DFT results

formula, space group, system, method, remark, result
tetragonal Sr₂NiPt₃Sn₄, "P4̄m2, no. 115", -, r²SCAN, -, resistivity times mean free path along worst axis 43.7 ×10⁻¹⁶ Ω m²
monoclinic LiMnOsTcO₆, "C2, no. 5", -, r²SCAN+U, -, energy of formation -1.70 eV per atom
TiO₂ glass, -, "Zr substituting for Ti, arithmetic mean over sites", HSE, this method failed its lab check; a learned potential made the glass; the carrier often lies away from the defect, transition level above valence band (0/-1) 3.55 eV; transition level below conduction band (0/-1) 0.69 eV
Au2SnSb, R3m, "(11-20) surface, 6.2 Å film", HSE, -, density of states within about 0.2 eV of the Fermi level 0.388 states/eV per atom
orthorhombic Li₅NBr₂(001), "Immm, no. 71", "outermost layer Br, subsurface 2 Li, from the bulk band edges", r²SCAN, -, surface ionization energy 4.80 eV
orthorhombic KSb₃O₄Cl₂, "Amm2, no. 38", -, r²SCAN's bands fitted to HSE06's (with spin-orbit coupling), -, "band gap of the bands used, in HSE06 with spin-orbit coupling 2.94 eV"
monoclinic Li₄MnSn₂Se₇, "Cc, no. 9", -, r²SCAN+rVV10, -, elastic constant (C44) 11.4 GPa; elastic constant (C55) 17.9 GPa; elastic constant (C66) 12.1 GPa; elastic constant (C15) 2.3 GPa; elastic constant (C25) -1.5 GPa; elastic constant (C35) 0.1 GPa
monoclinic Ag₃IrI₂Cl₆, "C2/m, no. 12", -, r²SCAN+rVV10, -, wavelength (dip in reflectance) 620 nm; reflectance (dip in reflectance) 8 %
In(101) deposited on YAlO₃(100), -, -, r²SCAN+rVV10 with HSE06 band edges, -, electron barrier 2.82 eV
GaAl3P4, P-43m, -, HSE, -, electronic permittivity 7.64; refractive index 2.76; birefringence 0.000; reflectance below the gap 0.220; electronic polarisability 27.0 Å³ per formula unit
monoclinic HgPaI₆, "C2/m, no. 12", -, r²SCAN+rVV10, -, theoretical least direct gap 0.10 eV; theoretical band gap with spin-orbit coupling 0.00 eV
KNaMg2Si4O10F2, C2/m, -1.5% uniaxial strain along [100], r²SCAN, -, lattice constant a 5.212 Å; lattice constant b 9.128 Å; lattice constant c 10.25 Å; density 2.920 g/cm³; mean distance to the nearest neighbour 1.788 Å; shortest distance from Si to its first shell of neighbours 1.584 Å
tetragonal Hg₂GeSe₄, "I4̄, no. 82", -, r²SCAN+rVV10, -, bulk over shear modulus 2.13; longitudinal sound speed 2.97 km/s; transverse sound speed 1.60 km/s; mean sound speed 1.78 km/s; Debye temperature 178 K; minimum lattice thermal conductivity 0.39 W/(m K)
monoclinic CaMnCl₆, "C2, no. 5", "free-standing 2D crystal, 2L", r²SCAN+rVV10, -, net moment 0.38 μB per atom
hexagonal Sc₃PtGa₃Ge₂, "P6̄2m, no. 189", -, r²SCAN, -, interband ε2 (3 eV) 19; interband ε2 (5 eV) 9.9
tetragonal Pb₄CdS₃Se₂, "I4mm, no. 107", -, r²SCAN, -, volume 26.7 Å³ per atom